First-principles data

At the r²SCAN level, Y₂ZrAg (No. 123) shows an energy above hull of 82 meV/atom, a cohesive energy of 4.28 eV/atom, a states at Fermi level of 0.79 per eV per atom, an unenhanced Sommerfeld coefficient of 7.48 mJ/(mol K²) and a density of 6.10 g/cm³.
At the r²SCAN+U level, Cr₂SiO₆ (No. 58) shows an energy above hull of 95 meV/atom, a states at Fermi level of 0.07 per eV per atom, an unenhanced Sommerfeld coefficient of 1.44 mJ/(mol K²) and a density of 4.44 g/cm³.
According to r²SCAN, La₃IrSn₂ (No. 62) has an energy above hull of 0.0 meV/atom, a cohesive energy of 5.15 eV/atom, a states at Fermi level of 0.20 per eV per atom, an unenhanced Sommerfeld coefficient of 2.82 mJ/(mol K²), a density of 7.78 g/cm³ and a formation energy with spin-orbit coupling of -0.906 eV/atom.
According to r²SCAN, LiBa₂OsO₆ (No. 225) has an energy above hull of 0.0 meV/atom, a cohesive energy of 5.34 eV/atom, a states at Fermi level of 0.37 per eV per atom, an unenhanced Sommerfeld coefficient of 8.6 mJ/(mol K²), a density of 7.10 g/cm³ and a formation energy with spin-orbit coupling of -2.259 eV/atom.